{"formula": "Zr8O2N3", "sg": "C2/m", "xc": "r²SCAN", "E_hull [meV per atom]": 49, "cohesive energy per atom [eV per atom]": 6.84, "electronic DOS g(E_F) [per eV per atom]": 0.47, "band value of the electronic specific heat coefficient [mJ/(mol K²)]": 14.4, "mass density [g/cm3]": 6.92}
{"formula": "MgZrAu4", "sg": "C2/m", "xc": "r²SCAN", "E_hull [meV per atom]": 30, "cohesive energy per atom [eV per atom]": 4.10, "electronic DOS g(E_F) [per eV per atom]": 0.35, "band value of the electronic specific heat coefficient [mJ/(mol K²)]": 4.98, "mass density [g/cm3]": 13.73, "formation energy per atom including spin-orbit coupling [eV per atom]": -0.608}